First-principles data

According to DFT (r2SCAN), hexagonal Ag2K (10-10) (P63/mmc) has an E_vac − EF of 2.32 eV.